First-principles data

We ran r2SCAN meta-GGA on SrGeN2 (space group I-42d) and found that its cell volume (Z = 4) is 229.3 Å³.
We ran PET-OMat-S (machine-learned potential) on CsKC2 (space group Pnma) and found that its volume of the conventional unit cell is 451.3 Å³ and its number of formula units Z is 4.
We ran r2SCAN meta-GGA on Cs₃H₂F (space group Fmmm) and found that its conventional cell volume (24 atoms) is 721.8 Å³.
When NaCl-type MgSe is calculated with DFT-LDA, the unit cell volume (8 atoms) is 160.0 Å³.
We ran r²SCAN+rVV10 on LiTi₃Te₆ (space group P3̄1m) and found that its unit cell volume is 263.0 Å³, its number of atoms in the cell is 10 and its volume per atom is 26.30 Å³.
When cubic perovskite KMgF₃ is calculated with PBE+D3(BJ), the cell volume V (5 atoms) is 64.40 Å³.
We ran DFT-LDA on LuOF (space group R3̄m) and found that its unit cell volume (hexagonal axes) is 212.6 Å³ and its number of formula units Z is 6.
When RaSrCuO3 (space group C2/m) is calculated with r²SCAN+U, the cell volume (Z = 4) is 393.1 Å³ and the volume per atom is 16.38 Å³.
When NiPd (space group R3̄m) is calculated with DFT (PBEsol), the conventional cell volume (hexagonal axes) is 76.43 Å³, the number of atoms in the cell is 6 and the volume per atom is 12.74 Å³.
We ran DFT (PBE) on In₃GaP₄ (space group Amm2) and found that its unit cell volume is 402.8 Å³, its number of atoms in the cell is 16 and its volume per atom is 25.18 Å³.
We ran PET-MAD-S 1.6 (machine-learned potential) on AlGa₅As₆ (space group P31m) and found that its conventional cell volume (12 atoms) is 274.2 Å³.
When LiSmS₂ (space group R3̄m) is calculated with r2SCAN meta-GGA, the volume of the unit cell (hexagonal axes, Z = 3) is 258.0 Å³ and the volume per atom is 21.50 Å³.
When Mn₂NiCuSb₂ (space group R3m) is calculated with DFT (PBE), the conventional cell volume (hexagonal axes) is 325.6 Å³, the number of formula units Z is 3 and the volume per atom is 18.09 Å³.
We ran r2SCAN meta-GGA on Nb₃Mo₃IrAl (space group R3) and found that its unit cell volume (hexagonal axes) is 388.4 Å³ and its number of formula units Z is 3.
When wurtzite ZnS (space group P6₃mc) is calculated with r²SCAN+D3(BJ)-ATM, the cell volume is 77.52 Å³ and the number of formula units Z is 2.
We ran DFT (PBEsol) on TiAu₅ (space group Cmmm) and found that its cell volume (12 atoms) is 201.2 Å³.
We ran r²SCAN+rVV10 on CsHgBi (space group P4/nmm) and found that its cell volume (6 atoms) is 233.3 Å³.
When rocksalt YO is calculated with r2SCAN meta-GGA, the unit cell volume (8 atoms) is 110.3 Å³.
When MnGa₂Sn₆ (space group P6̄2m) is calculated with HSE06 hybrid DFT (remark: not the ground state), the cell volume (9 atoms) is 217.5 Å³.
When CaPbPI (space group Pmm2) is calculated with DFT (PBE), the unit cell volume (Z = 1) is 168.4 Å³ and the volume per atom is 42.09 Å³.
We ran r²SCAN+rVV10 on Ca₂MgS₃ (space group P3̄m1) and found that its volume of the conventional unit cell (Z = 1) is 125.8 Å³ and its volume per atom is 20.96 Å³.
We ran BEEF-vdW on MgNbVO₂F₈ (space group Cm) and found that its unit-cell volume (26 atoms) is 413.7 Å³.
We ran r2SCAN meta-GGA on Fe₆Ga₂Al (space group C2/m) and found that its conventional cell volume is 225.4 Å³ and its number of formula units Z is 2.
When VWSi4 (space group F222) is calculated with MACE-MPA-0 (machine-learned potential), the volume of the unit cell (Z = 4) is 314.0 Å³.
When Co₄Pt₅ (space group I4/mmm) is calculated with DFT (PBEsol), the cell volume V (Z = 2) is 237.4 Å³.
When B₃SbAs₂ (space group Imm2) is calculated with PET-MAD-S 1.6 (machine-learned potential), the cell volume V (Z = 2) is 180.8 Å³ and the volume per atom is 15.06 Å³.
We ran r²SCAN+D3 on Rh2Pt3Bi2Sb4 (space group P-3m1) and found that its cell volume V is 237.8 Å³, its number of formula units Z is 1 and its volume per atom is 21.62 Å³.
We ran r2SCAN meta-GGA on KBaB₆Se (space group C222₁) and found that its conventional cell volume is 1150 Å³ and its number of atoms in the cell is 72.
We ran MACE-MPA-0 (machine-learned potential) on RbLaAu₄O₈ (space group I4̄) and found that its unit cell volume (Z = 2) is 423.4 Å³.
We ran r2SCAN meta-GGA on Li₆CdGe₃Te₂Se₄S₄ (space group C2) and found that its volume of the conventional unit cell is 954.4 Å³, its number of formula units Z is 2 and its volume per atom is 23.86 Å³.
When LuGeS (space group P4/nmm) is calculated with MACE-MPA-0 (machine-learned potential), the conventional cell volume (Z = 2) is 116.2 Å³.
We ran DFT (PBEsol) on Ti₆VMoC₄ (space group R3m) and found that its cell volume (hexagonal axes, 36 atoms) is 447.9 Å³ and its volume per atom is 12.44 Å³.